{"formula": "Ta₂Ni₃Ge", "sg": "P6₃/mmc", "xc": "r²SCAN", "cell volume V (Z = 2) [Å³]": 158.4}
{"formula": "Rb₂Zn₃S₄", "sg": "Ibam", "xc": "r2SCAN+rVV10", "cell volume V [Å³]": 842.8, "number of formula units Z": 4}
{"formula": "RbCrI3", "sg": "C2/c", "xc": "r2SCAN+U+rVV10", "cell volume V [Å³]": 1526, "number of atoms in the cell": 40, "volume per atom [Å³]": 38.16}
{"formula": "CrTi₂SiC₄", "sg": "P3m1", "xc": "HSE06", "cell volume V (Z = 1) [Å³]": 94.44, "volume per atom [Å³]": 11.80}
{"formula": "Mg3Sb2", "sg": "Pn-3m", "xc": "PET-OMat-S (machine-learned potential)", "cell volume V [Å³]": 298.0, "number of atoms in the cell": 10, "volume per atom [Å³]": 29.80}
{"formula": "AlSb", "sg": "F-43m", "xc": "LDA", "cell volume V [Å³]": 227.0, "number of formula units Z": 4}
{"formula": "Pd₅Si₂", "sg": "C2/c", "xc": "r²SCAN", "cell volume V (Z = 4) [Å³]": 411.6}
{"formula": "AgAsS", "sg": "Pnma", "xc": "PBEsol", "cell volume V (Z = 4) [Å³]": 272.1}
{"formula": "CuPtAgAl", "sg": "F-43m", "xc": "SevenNet-l3i5 (machine-learned potential)", "cell volume V (16 atoms) [Å³]": 238.1}
{"formula": "TaZrW₂C₄", "sg": "P2/m", "xc": "HISS", "cell volume V [Å³]": 86.63, "number of formula units Z": 1}
{"formula": "Ra3UO6", "sg": "P21/c", "xc": "r²SCAN", "cell volume V (Z = 2) [Å³]": 395.6}
{"formula": "2H-gallium arsenide", "xc": "PBE", "cell volume V [Å³]": 95.05, "number of formula units Z": 2}